Task: estimate the rev-vdW-DF2 result for hexagonal YHCl₂ (P6₃/mmc, No. 194).
Answer: volume of the unit cell 155.8 Å³ and number of atoms in the cell 8

Q: What does r2SCAN give for cubic Si₂₈BC₃₁P₄ (P4̄3m, No. 215)?
A: The volume of the unit cell is 656.6 Å³, the number of atoms in the cell is 64 and the volume per atom is 10.26 Å³.

Task: estimate the PBE result for tetragonal PtHgPb₄ (I422, No. 97).
Answer: conventional cell volume (12 atoms) 325.9 Å³ and volume per atom 27.16 Å³

Task: estimate the r2SCAN result for orthorhombic Ir₂Si (Pnma, No. 62).
Answer: unit cell volume 161.4 Å³ and number of formula units Z 4